- Ag7 Au2 Cu1 in Pm: DFT-r2SCAN volume of the conventional unit cell (10 atoms) 167.9 Å³
- H1 Na1 O4 Te1 in P2_1/c: MACE-MPA-0+D3(BJ) (machine-learned potential) volume of the conventional unit cell 386.0 Å³, number of formula units Z 4, volume per atom 13.79 Å³
- Ag1 S2 Tl1 in I-42d: BEEF-vdW volume of the conventional unit cell (16 atoms) 436.9 Å³
- Nb6MoW2Pt3 in Immm: DFT-PBEsol volume of the conventional unit cell (24 atoms) 394.7 Å³, volume per atom 16.45 Å³
- Bi1 Sb1 Sn1 Te4 in R3m: rev-vdW-DF2 volume of the conventional unit cell (hexagonal axes, 21 atoms) 701.0 Å³
- Bi1 Cl6 La1 in P-6: r2SCAN+rVV10 volume of the conventional unit cell 205.0 Å³, number of formula units Z 1
- C2 Ge1 Mo2 Sn1 in I-4m2: DFT-PBEsol volume of the conventional unit cell 198.7 Å³, number of formula units Z 2
- C1 Ge2 Hf1 Si2 in P3m1: DFT-PBE volume of the conventional unit cell 99.96 Å³, number of formula units Z 1
- Cu3 La1 Ni2 in P6/mmm: DFT-r2SCAN volume of the conventional unit cell (6 atoms) 88.02 Å³
- Mn3 Sb1 in I4/mmm: DFT-r2SCAN volume of the conventional unit cell 128.4 Å³, number of atoms in the cell 8
- Ge2 La1 Ni1 in Cmmm: DFT-r2SCAN volume of the conventional unit cell (16 atoms) 311.2 Å³
- Al2 Ir3 Mn3 Ta3 Tl1 in Imm2: DFT-r2SCAN volume of the conventional unit cell (Z = 2) 351.5 Å³, volume per atom 14.64 Å³
- Hg1 Mg1 Se2 in P3m1: SevenNet-l3i5 (machine-learned potential) volume of the conventional unit cell 115.9 Å³, number of formula units Z 1, volume per atom 28.99 Å³
- tetragonal double perovskite Sr2ZnWO6: DFT-HSE06 volume of the conventional unit cell (20 atoms) 249.8 Å³, volume per atom 12.49 Å³
- C2 Ta1 Ti1 in P-3m1: DFT-PBEsol volume of the conventional unit cell 125.9 Å³, number of atoms in the cell 12
- Au1 Ni1 Sr1 Zn2 in Cmcm: r2SCAN+rVV10 volume of the conventional unit cell (Z = 4) 380.7 Å³